DFT (r2SCAN) run on HfSnO4 (Pnc2) finished: average distance between Hf and its 6 nearest neighbours = 2.096 Å